DFT results

formula & symmetry & system & method & remark & result & experiment \\
\hline
Co3 Fe1 O16 P4 & Pm & - & r²SCAN+U and HSE06 & - & elastic stiffness C44 57.1 GPa; elastic stiffness C55 53.3 GPa; elastic stiffness C66 47.8 GPa; elastic stiffness C15 -1.9 GPa; elastic stiffness C25 -0.6 GPa; elastic stiffness C35 -3.7 GPa & - \\
amorphous Al64Zr30Hf6 oxide & - & - & r²SCAN with HSE06's shift & a learned potential made the glass & computed Tauc gap 5.468 eV; refractive index n at λ = 633 nm 1.892 & - \\
ZrMn2BC & Cmcm & - & r2SCAN & - & plasma energy 2.43 eV; RMS Fermi velocity 2.41 ×10⁵ m/s; ρλ 21.6 ×10⁻¹⁶ Ω m²; smallest intraband plasma frequency 1.44 eV; largest intraband plasma frequency 2.91 eV; best-axis ρλ 16.3 ×10⁻¹⁶ Ω m² & - \\
Pt4 Rh3 Ru1 & P4/mmm & - & PET-OMAD-S (machine-learned potential) & - & lowest Γ-point phonon frequency excluding acoustic modes (imaginary reported as negative) 89.02 cm-1 & - \\
m-ZrO$_{2}$ & - & Sr$_\text{Zr}$-F$_\text{i}$ pair & HSE06 & Sr_Zr–F_i can rearrange into a lower defect; F_i can rearrange into a lower defect & E$_{b}$ (E$_{F}$ at midgap, positive = bound) 0.35 eV; E$_{b}$ (E$_{F}$ at the CBM, positive = bound) 0.35 eV & - \\
Ba1 Bi1 Cl1 O2 & Cmcm & - & r2SCAN & - & shortest Bi–O distance 2.19 angstrom; shortest Ba–O distance 2.66 angstrom; shortest Ba–Cl distance 3.31 angstrom & - \\
Cs2 Li2 S4 Si1 & P-1 & - & r²SCAN+rVV10 & - & E$_{form}$ -1.42 eV/atom & - \\
Ir1 O6 Pt2 & C2/m & evaluated at temperature T = 600 K & r²SCAN+rVV10 & - & lattice thermal conductivity along the a axis 42 W/m-K; b-axis lattice thermal conductivity 60 W/m-K; κ$_{lat}$ (c axis) 33 W/m-K & - \\
Ni1 O8 P2 Ti1 & R3 & - & r²SCAN+U and HSE06 & - & square of the largest thickness-shear coupling factor k 0.3 %; maximum effective transverse piezoelectric coefficient e$_{31}$,f 0.11 C m⁻²; highest piezoelectric harvester figure of merit 0.14 GPa & - \\
Fr1 I4 K3 & Cmmm & - & HISS+SOC & - & bulk elastic modulus 11 GPa & - \\
Rb2Li14Pb3O14 & Immm & Cr on Li's site, site 8l at 0 0.35 0.27 & r²SCAN with HSE06 band edges & further charges may be stable & zero-phonon energy for hole capture at a centre of charge +2 2.05 eV; reorganization energy for hole capture by the q = +2 defect 1.02 eV; mean phonon energy E$_{ph}$ for capture of a hole by the +2 charge state 60 meV; Huang–Rhys factor S (lower bound, hole capture, q = +2) 17.0; classical barrier height E$_{b}$ for nonradiative h⁺ capture at q = +2 0.26 eV; free-to-bound emission peak (radiative hole capture, initial q = +2) 1.03 eV & - \\
Cr1 Mn2 Rh1 & P4/mmm & - & r2SCAN & metallic, and in good metals electrons carry most of the heat & bulk/shear modulus ratio 1.66; longitudinal sound velocity 5.56 km s⁻¹; transverse sound velocity 3.21 km s⁻¹; average sound velocity 3.57 km s⁻¹; θ$_{Debye}$ 440 K; amorphous limit of the lattice thermal conductivity 1.1 W/m-K & - \\
Ca1 Ge1 O5 Zr1 & P-1 & Li$_\text{Ca}$ & r²SCAN with HSE06 band edges & further charges may be stable & ZPL of the conduction-band-to-defect transition (initial charge state 0) 4.21 eV; E$_{rel}$ (e⁻ capture at q = 0) 1.55 eV; ⟨ħω⟩ (e⁻ capture, initial q = 0) 54 meV; lower bound on the Huang–Rhys factor S for electron capture in charge state 0 28.5; classical nonradiative multiphonon (NMP) barrier for electron capture in charge state 0 1.15 eV; PL band maximum ħω_max for radiative capture of a CBM electron in charge state 0 2.66 eV & - \\
orthorhombic Mo$_{2}$C & - & - & SCAN & - & E$_{form}$ -0.09 eV/atom & formation enthalpy = -52.3 kJ/mol (orthorhombic, 298 K) \\
Ca2 Gd1 In9 & I4/mmm & - & SevenNet-l3i5 (machine-learned potential) & - & bulk elastic modulus 39 GPa & - \\
Mg1 O6 Sr2 Te1 & C2/m & Al$_\text{Mg}$, in the growth regime where the defect forms most readily & r²SCAN with HSE06 band edges & - & ΔE$_{f}$(q = +1) with the Fermi energy at the VBM -2.10 eV; ΔE$_{f}$(q = -1) with the Fermi energy at the VBM 6.18 eV & - \\
Fe1 Rh5 & Cmmm & - & r2SCAN & - & E$_{form}$ -0.06 eV/atom & - \\
Mn1 O7 P2 & P2$_{1}$/c & - & HSE06 & - & computed smallest direct band-gap energy E$_{g}$,dir 3.03 eV & - \\
P-4m2 AlInAs2(001) [zincblende (100)] on P43212 ZnP2(001) & - & - & r²SCAN+rVV10 & - & interface separation energy 0.55 J m-2; shortest nearest-neighbour distance across the interface 2.56 angstrom; interfacial dipole 0.05 eV & - \\
tetragonal BaTiO$_{3}$(100)/trigonal La$_{2}$O$_{3}$(0001) & - & - & r²SCAN+rVV10 & - & interface separation energy 1.55 J m-2; shortest nearest-neighbour distance across the interface 1.85 angstrom; interfacial dipole 0.83 eV & - \\
Pt5InAs & P4/mmm & - & HSE06 + SOC & - & intrinsic Seebeck coefficient at room temperature with DOS scattering 14 μV/K; intrinsic Seebeck coefficient at 600 K with DOS scattering 19 μV/K; intrinsic Seebeck coefficient at 900 K with DOS scattering 18 μV/K & - \\
Ga1 La2 N3 & C2/c & Va$_\text{N}$, 4e site (0, 0.6, 0.25) & r²SCAN with HSE06 band edges & further charges may be stable & ZPL of the conduction-band-to-defect transition (initial charge state +3) 1.65 eV; E$_{rel}$ (e⁻ capture at q = +3) 0.78 eV; ⟨ħω⟩ (e⁻ capture, initial q = +3) 36 meV; lower bound on the Huang–Rhys factor S for electron capture in charge state +3 21.6; classical nonradiative multiphonon (NMP) barrier for electron capture in charge state +3 0.24 eV; PL band maximum ħω_max for radiative capture of a CBM electron in charge state +3 0.87 eV & - \\
Au12 Cu3 Zn1 & P4/mmm & - & r2SCAN & - & unscreened Drude plasma frequency ħω_p 7.10 eV; lowest principal unscreened plasma frequency 6.90 eV; plasmonic quality factor −ε$_{1}$/ε$_{2}$ at 633 nm 2.4; solar absorptance of an opaque sample 22 %; daylight transmittance of a 10 nm film 52 %; hyperbolic window width 0.00 eV & - \\
As1 La1 Rh1 & P6$_{3}$/mmc & - & r2SCAN & - & average partial charge on lanthanum by Bader partitioning 1.61 e; average partial charge on rhodium by Bader partitioning -0.78 e; average partial charge on arsenic by Bader partitioning -0.83 e & - \\